Computed values

r²SCAN+rVV10 predicts that TlGe2Se4 (space group Cm, monoclinic) has a unit cell volume (Z = 4) of 795.2 Å³.
r2SCAN meta-GGA gives Ag2AsOF5 (space group Imm2, orthorhombic) a unit cell volume (18 atoms) of 306.2 Å³ and a volume per atom of 17.01 Å³.
r2SCAN meta-GGA gives CdBeSe2 (space group I-42d, tetragonal) a unit cell volume of 355.6 Å³ and a number of formula units Z of 4.
HSE06 hybrid DFT predicts that Zn4PSeSBr (space group I-4, tetragonal) has a unit cell volume (16 atoms) of 361.9 Å³.
r2SCAN meta-GGA gives Fe2NiO4 (space group Imma, orthorhombic) a unit cell volume (Z = 8) of 578.5 Å³ and a volume per atom of 10.33 Å³.
DFT (PBEsol) gives PtTiSn2S4Te4 (space group Cm, monoclinic) a unit cell volume of 614.4 Å³, a number of atoms in the cell of 24 and a volume per atom of 25.60 Å³.
MACE-MPA-0 (machine-learned potential) predicts that In3GaP2Sb2 (space group Cm) has a unit cell volume of 470.8 Å³ and a number of formula units Z of 2.
r²SCAN+D3(BJ) gives C38H52N2Se2 (space group P-1) (remark: doubtful: the cell isn't fully relaxed) a unit cell volume of 809.4 Å³, a number of formula units Z of 1 and a volume per atom of 8.611 Å³.
r2SCAN meta-GGA predicts that MgCaSr2Cl8 (space group Immm, orthorhombic) has a unit cell volume of 698.2 Å³, a number of formula units Z of 2 and a volume per atom of 29.09 Å³.
DFT (PBEsol) predicts that ZnAuLa2Si2 (space group P-6m2, hexagonal) has a unit cell volume (6 atoms) of 134.1 Å³ and a volume per atom of 22.36 Å³.
HISS predicts that La2FeCoO6 (space group R-3) has a unit cell volume (hexagonal axes) of 339.5 Å³ and a number of formula units Z of 3.
rigid-ion Morse (force field) predicts that Zn12Si5GeO24 (space group P1, triclinic) has a unit cell volume (Z = 1) of 525.3 Å³ and a volume per atom of 12.51 Å³.
PET-OMat-S+D3(BJ) (machine-learned potential) predicts that SrZrO3 (space group Cmcm) has a unit cell volume of 557.2 Å³ and a number of formula units Z of 8.
rev-vdW-DF2 predicts that Sc3Hf2N4 (space group P-3m1) has a unit cell volume of 115.7 Å³ and a number of atoms in the cell of 9.
HSEsol predicts that AgBiP2Se6 (space group R-3) has a unit cell volume (hexagonal axes) of 1545 Å³ and a number of formula units Z of 6.
r²SCAN+U predicts that MoFe2O6 (space group Pbcn, orthorhombic) has a unit cell volume (Z = 4) of 378.7 Å³.
r2SCAN meta-GGA gives Zr2GaLu3F20 (space group P1, triclinic) a unit cell volume (78 atoms) of 1296 Å³ and a volume per atom of 16.62 Å³.
PBE+D3(BJ) predicts that InTe (space group P63/mmc, hexagonal) has a unit cell volume (4 atoms) of 119.6 Å³.
r2SCAN meta-GGA predicts that KAl3S2O14H6 (space group R-3m, rhombohedral) has a unit cell volume (hexagonal axes) of 728.5 Å³ and a number of atoms in the cell of 78.
r2SCAN meta-GGA predicts that Ni7Co3La2 (space group P6/mmm, hexagonal) has a unit cell volume of 170.4 Å³ and a number of atoms in the cell of 12.
WC predicts that Ga5CoLu (space group P4/mmm, tetragonal) has a unit cell volume (Z = 1) of 114.1 Å³ and a volume per atom of 16.30 Å³.
DFT-LDA predicts that TaMg2N3 (space group Cmc21, orthorhombic) has a unit cell volume (Z = 4) of 304.4 Å³.
HSE06 hybrid DFT predicts that B2O3 (space group R32, rhombohedral) has a unit cell volume (hexagonal axes, Z = 9) of 684.5 Å³.
DFT (PBEsol) gives PtYP (space group P-6m2, hexagonal) a unit cell volume (Z = 1) of 55.65 Å³.
PET-OMAD-S (machine-learned potential) gives Al7InN2P6 (space group Pmm2, orthorhombic) a unit cell volume of 287.8 Å³ and a number of formula units Z of 1.
r2SCAN meta-GGA gives Mg5Se3Te2 (space group Imm2) a unit cell volume of 581.3 Å³, a number of atoms in the cell of 20 and a volume per atom of 29.07 Å³.
SevenNet-l3i5 (machine-learned potential) gives GaAlIn2As4 (space group Pm, monoclinic) a unit cell volume of 639.0 Å³ and a number of formula units Z of 3.
DFT (PBE) gives LiB (space group P63/mmc, hexagonal) a unit cell volume of 43.20 Å³ and a number of atoms in the cell of 4.
PW91 predicts that Ru (space group Fm-3m) has a unit cell volume (4 atoms) of 55.33 Å³.
r²SCAN+rVV10 predicts that CdHg3Te4 (space group P-43m, cubic) has a unit cell volume (8 atoms) of 277.8 Å³.
PBEsol+D3(BJ) gives Au2BrI (space group P42cm, tetragonal) a unit cell volume of 215.0 Å³ and a number of atoms in the cell of 8.
r²SCAN+rVV10 predicts that Fe2S3N (space group Cc, monoclinic) has a unit cell volume (Z = 4) of 281.9 Å³ and a volume per atom of 11.75 Å³.